Calculated properties

Calculations on LaAuZn4 [Cmcm] with r2SCAN yield a ħω_p of 4.15 eV, a Fermi-surface rms average of vF of 4.79 ×10⁵ m/s, a figure of merit ρ0λ of 15.1 ×10⁻¹⁶ Ω m², a minimum plasma frequency of 3.71 eV, an ωp,max of 4.79 eV and a ρλ product along the best axis of 11.8 ×10⁻¹⁶ Ω m².

Calculations on Hf3Se2Te4 [#164] with optB88-vdW yield a density of states N(E) averaged over approximately EF ± 0.2 eV of 0.253 states/eV per atom.